compound & space group & method & magnetic moment [μ_B/atom] \\
\hline
hexagonal Co3Rh & P-6m2 & WC & 1.4 \\
Rb2GaTiBr6 & P21/c & r2SCAN+U+rVV10 & 0.0 \\
monoclinic TiGa2ZnO6 & C2/m & r²SCAN & 0.0 \\
orthorhombic Cu4FeRu & Pmmm & GGA-PBEsol & 0.5 \\